{"compound": "SiC", "space_group": "P-6m2", "method": "PET-OMAD-S (machine-learned potential)", "enthalpy of formation [eV atom⁻¹]": 1.03, "expt.": "SiC (β, F-43m): formation enthalpy -65 kJ/mol (298.15 K)"}
{"compound": "LiVSe2", "space_group": "P6_3/mmc", "method": "DFT (r2SCAN)", "atomic volume [Å3/atom]": 17.9}
{"compound": "ordered ThAuIn0.5Al0.5", "space_group": "P-4m2", "method": "PBEsol, quasi-harmonic to first order", "PBEsol coefficient of linear thermal expansion (CLTE) at 300 K, averaged over the three axes [ppm/K]": 8.4, "average α_L (PBEsol, 300–1000 K) [ppm/K]": 8.6, "PBEsol Grüneisen parameter γ at 300 K": 1.63}
{"compound": "Ca3BiH4", "space_group": "P4/mmm", "method": "DFT (r2SCAN)", "enthalpy of formation [eV atom⁻¹]": -0.76}
{"compound": "TaO2Cl", "space_group": "Cmcm", "method": "r2SCAN+rVV10", "calculated band gap [eV]": 2.70}
{"compound": "U3AsN4", "space_group": "P4/mmm", "method": "DFT (r2SCAN)", "negative of the reaction energy with ice [eV per molecule]": 1.17}
{"compound": "Pd2AgSn", "space_group": "P-6m2", "system": "on the lattice of Au2AgSn", "method": "r2SCAN+rVV10+SOC", "calculated band gap [eV]": 0.00}
{"compound": "Sr3SnS4", "space_group": "Fmm2", "method": "DFT (r2SCAN)", "atomic volume [Å3/atom]": 27.4}
{"compound": "Li3Cr3VO8", "space_group": "C2/m", "method": "r2SCAN+U", "mass per unit volume [g/cm3]": 4.21, "energy relative to competing phases [meV per atom]": 48}
{"compound": "Ag2CuAl", "space_group": "I-4m2", "method": "SevenNet-l3i5 (machine-learned potential)", "lowest zone-centre optic mode frequency (negative when imaginary) [cm-1]": 88.24}
{"compound": "ordered Ga0.5Al0.5N", "space_group": "R3m", "system": "-1% uniaxial strain along [1-100]", "method": "DFT-PBE", "E_strained − E_unstrained [meV per atom]": 0.991, "axial stress under uniaxial loading (tensile positive) [GPa]": -2.885}
{"compound": "BeHPO4·5H2O", "space_group": "P1", "method": "r2SCAN+rVV10", "calculated band gap [eV]": 5.95}
{"compound": "AgAuZn2", "space_group": "Fm-3m", "method": "DFT (r2SCAN)", "net spin moment [μB/atom]": 0.00}
{"compound": "CaZn2P2", "space_group": "P-3m1", "method": "DFT-PBE", "m_e* [mₑ]": 0.33}
{"compound": "CaSiBr", "space_group": "P6_3/mmc", "method": "r2SCAN+rVV10", "mass per unit volume [g/cm3]": 3.16, "cohesive energy (E_coh) [eV atom⁻¹]": 4.11, "electronic DOS g(E_F) [per eV per atom]": 0.23}
{"compound": "Ca2PtGe3", "space_group": "P6/mmm", "method": "DFT (r2SCAN)", "enthalpy of formation [eV atom⁻¹]": -0.82}
{"compound": "Re2NiOs", "space_group": "Ama2", "method": "DFT (r2SCAN)", "atomic volume [Å3/atom]": 13.4}
{"compound": "Ra2MnCl6", "space_group": "R-3", "method": "r2SCAN+U", "maximum local magnetic moment [Bohr magnetons]": 4.46, "volume magnetization μ_0M [T]": 0.00, "energy gain of the FM state over the most stable alternative spin configuration [meV per magnetic atom]": -1}
{"compound": "CsB2F7", "space_group": "Imm2", "method": "DFT-PBE", "atomic volume [Å3/atom]": 20.7}
{"compound": "TaVC2", "space_group": "R-3m", "method": "DFT (r2SCAN)", "maximum local magnetic moment [Bohr magnetons]": 0.58, "volume magnetization μ_0M [T]": 0.00, "abs((N_↑ − N_↓)/(N_↑ + N_↓)) at E_F [%]": 0.0, "energy gain of the FM state over the most stable alternative spin configuration [meV per magnetic atom]": -10}
{"compound": "cubic RuSe2", "method": "r2SCAN+rVV10", "net spin moment [μB/atom]": 0.00}
{"compound": "Li2MnO2F", "space_group": "C2/m", "method": "r2SCAN+U", "atomic volume [Å3/atom]": 8.9}
{"compound": "BaZnAl2Si", "space_group": "I4mm", "method": "DFT (r2SCAN)", "mass per unit volume [g/cm3]": 4.39, "energy relative to competing phases [meV per atom]": 4, "cohesive energy (E_coh) [eV atom⁻¹]": 3.40, "electronic DOS g(E_F) [per eV per atom]": 0.27}
{"compound": "KPb3SbTe5", "space_group": "R3m", "method": "r2SCAN+rVV10", "frequency of the lowest-lying optical mode [cm-1]": 26, "ω_max(Γ) with LO–TO splitting [cm-1]": 160}